DFT results

W3MoSe4S4 [P3m1] | HSE06 with spin–orbit coupling | 600 K intrinsic carrier concentration 4.8e+15 cm^-3 | 900 K intrinsic carrier concentration 1.9e+17 cm^-3
Y2GeTaN5 [Cmc21] | HSE06 with spin–orbit coupling | 600 K intrinsic carrier concentration 6.6e+14 cm^-3 | 900 K intrinsic carrier concentration 5.5e+16 cm^-3